First-principles data

CaIrAlSi2 (I-4m2) by r2SCAN meta-GGA → bulk modulus 124 GPa
In₂CdGeN₄ (I4̄) by r2SCAN meta-GGA → bulk modulus 151 GPa
TaEuNaKO₅ (P4/nmm) by r2SCAN meta-GGA → bulk modulus 83 GPa
Rh₃Mn₃ScP₄ (P6̄m2) by r2SCAN meta-GGA → bulk modulus 140 GPa
Ag₂Mg₄Sr (P4₂/mnm) by r2SCAN meta-GGA → bulk modulus 44 GPa
TlAt (Fm3̄m) by DFT-LDA → bulk modulus 22 GPa
C₁₂H₁₀Cd₂N₁₆ (P1̄) by r2SCAN+rVV10 → bulk modulus 17 GPa
CuNaC₂ (P4/mmm) by DFT (PBEsol) → bulk modulus 46 GPa